r2SCAN+rVV10 gives C28H24N2S2 (space group P-1) an electric field gradient (EFG) Vzz at nitrogen nuclei of -9.97 ×10²¹ V/m², a (Vxx − Vyy)/Vzz at the N site of 0.12, an abs(CQ) for N of 4.93 MHz, a highest-frequency N NQR line of 3.84 MHz, an electric field gradient (EFG) Vzz at sulfur nuclei of -23.2 ×10²¹ V/m² and a (Vxx − Vyy)/Vzz at the S site of 0.80.
DFT (r2SCAN) predicts that Pt5VGe (space group P4/mmm) has a volume magnetization μ0M of 0.14 T and a spin polarization of the density of states at the Fermi level of 51 %.
DFT (LDA) predicts that Y3Te2Se (space group P-3m1) has a minimum optical phonon frequency ω_min at the Γ point (imaginary modes negative) of 92.41 1/cm.
hybrid DFT (HSE06) predicts that a (101)-oriented surface of YPS (space group Pnma) (Y-terminated, with Y and S beneath, from the bulk band edges) has a surface electron affinity χ of 3.38 eV.